Simulation summary

Calculations on Ca2Ir2Pt7B5 [#8] with DFT (r2SCAN) yield a crystallographic density D_x of 13.14 g/cm³, an energy relative to the most stable decomposition products of 23 meV/atom, an atomization energy per atom of 6.15 eV atom⁻¹ and a D(E_F) of 0.31 per eV per atom. With SevenNet-0+D3(BJ) (machine-learned potential), we obtain for Sc5InN6 [#12] a formation energy per atom of -1.77 eV atom⁻¹. With DFT (PBEsol), we obtain for Mg3ZnO4 [#139] a lattice parameter along the a axis of 4.226 Å, a lattice parameter c of 8.466 Å, a crystallographic density D_x of 4.444 g/cm³, a mean nearest-neighbour distance of 2.101 Å, a minimum first-shell distance around O of 2.082 Å and a longest O–X distance (X = first-shell neighbor) of 2.151 Å. Calculations on Th3HfO8 [#65] with DFT (r2SCAN) yield a net spin moment of 0.00 μB/atom. Experimentally, Ta2O5 (phase not stated) at ambient pressure has a density of 8.2 g/cm³ (printed as specific gravity). Calculations on Ta2O5 [I4/mmm] (at 4 GPa) with DFT (PBEsol) yield a lattice parameter along the a axis of 5.232 Å, a lattice parameter c of 9.411 Å, a crystallographic density D_x of 5.697 g/cm³, a mean nearest-neighbour distance of 1.893 Å, a minimum first-shell distance around O of 1.867 Å and a longest O–X distance (X = first-shell neighbor) of 1.913 Å. Calculations on rhodochrosite (MnCO3) [R-3c] (+2% biaxial strain in the (10-10) plane, other dimensions held) with DFT (r2SCAN) (remark: doubtful) yield a strain-induced change in total energy of 5.252 meV/atom. With r2SCAN+D4, we obtain for BiIrOS2 [Pnma] a theoretical E_g of 0.69 eV. With DFT (r2SCAN), we obtain for Mg2In3Br11 [#166] a crystallographic density D_x of 3.57 g/cm³, an energy relative to the most stable decomposition products of 163 meV/atom and an atomization energy per atom of 2.67 eV atom⁻¹.